Simulation summary

At the optB86b-vdW level, InBiSe3 [R3m] shows a crystallographic density Dx of 6.85 g/cm^3 and a decomposition energy (negative if stable) of -2 meV atom⁻¹. According to DFT-r2SCAN, ZnPd2Au [P4/mmm] has a crystallographic density Dx of 12.94 g/cm^3, an average nearest-neighbor distance ⟨dNN⟩ of 2.735 Å and an average Pd-site bond length (12 nearest neighbors) of 2.792 Å. At the r²SCAN+rVV10 level, Zr0.58Ta0.3Nb0.12O2.21 glass (remark: a learned potential made the glass) shows a mass density ρm of 6.21 g/cm^3. At the DFT-r2SCAN level, HfCaO3 [Cmcm] shows a crystallographic density Dx of 7.12 g/cm^3 and a cohesive energy of 6.98 eV/atom. At the DFT-r2SCAN level, Gd2Ni2Al [Immm] shows a crystallographic density Dx of 8.05 g/cm^3, a decomposition energy (negative if stable) of -12 meV atom⁻¹, a cohesive energy of 4.65 eV/atom and a DOS at the Fermi level of 0.71 per eV per atom. According to a learned potential, La0.52Si0.48OxNy glass (N/(N+O) = 0.32) has a dens. of 4.922 g/cm^3, a total atom concentration of 68.147 atoms/nm³ and an average cation coordination of 5.632. According to DFT-r2SCAN, AlSc3H [Pm-3m] has a crystallographic density Dx of 3.09 g/cm^3, a decomposition energy (negative if stable) of 69 meV atom⁻¹ and a DOS at the Fermi level of 0.60 per eV per atom. According to r²SCAN+U, perovskite VHoO3 has a crystallographic density Dx of 7.91 g/cm^3. At the DFT-r2SCAN level, ScIrO4 [I41md] shows a crystallographic density Dx of 7.34 g/cm^3, a decomposition energy (negative if stable) of 54 meV atom⁻¹ and a cohesive energy of 5.78 eV/atom. According to DFT-r2SCAN, TaNi [Pmma] has a crystallographic density Dx of 14.16 g/cm^3, an average nearest-neighbor distance ⟨dNN⟩ of 2.602 Å, an a of 4.411 Å, a b-axis length of 2.725 Å, a c-axis lattice parameter of 4.676 Å and an average bond length from Ni to its 12 closest atoms of 2.700 Å. At the DFT-PBEsol level, V14CsS4 [P4/mmm] shows a crystallographic density Dx of 5.45 g/cm^3, a decomposition energy (negative if stable) of 77 meV atom⁻¹ and a DOS at the Fermi level of 1.03 per eV per atom. At the DFT-r2SCAN level, NiPt5Sb [P4/mmm] shows a crystallographic density Dx of 16.62 g/cm^3, a decomposition energy (negative if stable) of 27 meV atom⁻¹, a cohesive energy of 5.27 eV/atom and a DOS at the Fermi level of 0.60 per eV per atom.